Computed values

Within PW91, LiIn3 (Pm-3m) is found to have a unit cell volume (4 atoms) of 97.17 Å³. Within DFT (PBEsol), Mg3ScB8 (P6/mmm) is found to have a unit cell volume of 114.5 Å³, a number of formula units Z of 1 and a volume per atom of 9.545 Å³. HgMgS2 (P-4m2, #115) was studied in r2SCANh, where its unit cell volume equals 96.44 Å³ and its number of formula units Z equals 1. Sn2CuAg (P4/mmm, #123) was studied in r2SCAN+rVV10+SOC, where its unit cell volume equals 78.81 Å³ and its number of atoms in the cell equals 4. Pb3Ge5 (P3m1, #156) was studied in DFT (PBE), where its unit cell volume equals 240.6 Å³, its number of formula units Z equals 1 and its volume per atom equals 30.08 Å³. Within r2SCAN+rVV10, HgRb2O2 (I4/mmm, #139) is found to have a unit cell volume (Z = 2) of 236.3 Å³. ZrIr7 (Fm-3m) was studied in r2SCAN+SOC, where its unit cell volume equals 473.9 Å³ and its number of formula units Z equals 4. PdCu24Dy4Na3O32 (Cm, #8) was studied in r2SCAN+U, where its unit cell volume equals 1381 Å³ and its number of formula units Z equals 2. Within r2SCAN meta-GGA, Pd4CoSr (Cmmm, #65) is found to have a unit cell volume of 216.6 Å³ and a number of atoms in the cell of 12. GaTlSeTe (P-6m2, #187) was studied in r2SCAN+D3(BJ), where its unit cell volume (Z = 2) equals 242.3 Å³. thallium(I) selenide (Tl2Se) (P-3m1, #164) was studied in HSE03, where its unit cell volume equals 104.3 Å³ and its number of atoms in the cell equals 3. InBSF4 (F-43m, #216) was studied in DFT-LDA, where its unit cell volume (Z = 4) equals 328.6 Å³. Cr2SeSBr2 (Pmm2) was studied in r2SCAN+rVV10, where its unit cell volume equals 137.5 Å³ and its number of formula units Z equals 1. Within DFT-LDA, Sn2AlCo2 (P-3m1, #164) is found to have a unit cell volume of 76.79 Å³ and a number of formula units Z of 1. NaYAsBr (R3m) was studied in PET-OMAD-S (machine-learned potential), where its unit cell volume (hexagonal axes) equals 317.6 Å³ and its number of atoms in the cell equals 12. tetragonal strontium molybdate was studied in MS2, where its unit cell volume (Z = 4) equals 350.4 Å³. Within rev-vdW-DF2, Sn3CuSr2 (Cm, #8) is found to have a unit cell volume of 343.6 Å³ and a number of atoms in the cell of 12. Within r2SCAN+rVV10, BaS3 (P-421m) is found to have a unit cell volume (8 atoms) of 196.6 Å³. Within r2SCAN meta-GGA, Sn3Os2FeNb3Li3 (Imm2, #44) is found to have a unit cell volume (24 atoms) of 368.8 Å³. Within DFT (PBE), RuTaS4 (P21/c, #14) is found to have a unit cell volume of 203.6 Å³ and a number of formula units Z of 2. Si3Ge (P-4m2, #115) was studied in PET-OMAD-S (machine-learned potential), where its unit cell volume equals 82.38 Å³ and its number of formula units Z equals 1. ZnCu2SiTe3S (Pc, #7) was studied in HSE06 hybrid DFT, where its unit cell volume (16 atoms) equals 393.4 Å³. Within PBE+D3, PbCsFBr2 (P4/mmm, #123) is found to have a unit cell volume (5 atoms) of 178.4 Å³ and a volume per atom of 35.68 Å³. Within PET-MAD-S 1.6+D3(BJ) (machine-learned potential), GeH2ClI (Pna21, #33) is found to have a unit cell volume (40 atoms) of 967.6 Å³.